Simulation summary

Compound	Space group	Theory	Result
zinc-blende GaP	-	r2SCAN-L	unit cell volume (8 atoms) 162.6 Å³; volume per atom 20.33 Å³
ScZr2Sb	P42/mmc	r2SCAN meta-GGA	unit cell volume 177.7 Å³; number of formula units Z 2
Cu2ZnIn2Se4S	Cm	DFT (PBEsol)	unit cell volume (20 atoms) 460.2 Å³
Zr5InPb3	P63/mcm, no. 193	r2SCAN meta-GGA	unit cell volume 413.1 Å³; number of atoms in the cell 18
Li8Cu3AlSi4	P-43m, no. 215	r2SCAN meta-GGA	unit cell volume (Z = 1) 203.5 Å³; volume per atom 12.72 Å³
Ta2VN3	P-6	PET-OMat-S (machine-learned potential)	unit cell volume (Z = 1) 65.01 Å³
NbBGe2	R3m, no. 160	DFT (PBE)	unit cell volume (hexagonal axes) 187.0 Å³; number of atoms in the cell 12
InAlF4	I4/mcm, no. 140	r2SCAN meta-GGA	unit cell volume 328.3 Å³; number of formula units Z 4
SrSn5As4	P2/m, no. 10	r2SCAN meta-GGA	unit cell volume 269.9 Å³; number of formula units Z 1
hafnon (HfSiO4)	-	r2SCAN+D3(BJ)-ATM	unit cell volume (24 atoms) 257.6 Å³
rock-salt ScN	-	HSE06 hybrid DFT	unit cell volume (Z = 4) 90.48 Å³; volume per atom 11.31 Å³
Al3P2Sb	P3m1, no. 156	mBEEF	unit cell volume (6 atoms) 138.8 Å³; volume per atom 23.14 Å³
Hf3N4	R-3m, no. 166	r2SCAN+SOC	unit cell volume (hexagonal axes) 251.5 Å³; number of atoms in the cell 21
InN	F-43m, no. 216	optPBE-vdW	unit cell volume 130.0 Å³; number of formula units Z 4; volume per atom 16.25 Å³
C13H10Cl2N2O	P-1, no. 2	r2SCAN+rVV10	unit cell volume (Z = 2) 586.3 Å³
NbOF3	Imm2, no. 44	r2SCAN+rVV10	unit cell volume (10 atoms) 128.1 Å³